{"compound": "Ge4N4SO", "space_group": "Cm", "method": "G0W0+BSE", "refractive index at 589 nm with excitons": 2.124}
{"compound": "ScBN2", "space_group": "P3m1, trigonal", "method": "G0W0+BSE", "refractive index at 589 nm with excitons": 2.757}
{"compound": "YSH", "space_group": "P-6m2", "system": "+1.6% biaxial strain in the (11-20) plane, other dimensions held", "method": "HSE06+BSE", "refractive index at 589 nm with excitons": 2.996}
{"compound": "InAlO3", "space_group": "R-3, rhombohedral", "method": "HSE06+BSE", "refractive index at 589 nm with excitons": 2.058}